Simulation summary

formula & space group & system & theory & result \\
\hline
GaSiTe & R$\bar{3}$m, rhombohedral & 600 K & r²SCAN+rVV10 & median group speed of heat-carrying modes in the direction of poorest heat conduction 0.74 km/s; κ-weighted median phonon lifetime for transport along the least conductive direction 48 ps \\
Ni3Pt3Al2 & Pmmm & - & r2SCAN & elastic constant C$_{11}$ 329 GPa; elastic constant C$_{12}$ 162 GPa; elastic constant C$_{13}$ 183 GPa; elastic constant C$_{22}$ 329 GPa; elastic constant C$_{23}$ 171 GPa; elastic constant C$_{33}$ 290 GPa \\
FeCo2 & I4/mmm & - & r2SCAN & avg. Bader vol. (Fe) 11.1 Å^3; avg. Bader vol. (Co) 11.1 Å^3 \\
Ca-Ni-Cu compound CaNi$_6$Cu$_6$ & Immm, orthorhombic & - & r2SCAN & volume per atom 12 Å³/atom \\